Compound; Functional; Remark; n (λ = 1550 nm)
a-Ge30Sb17Se25S28; r2SCAN with HSE06's shift; a learned potential made the glass; 3.096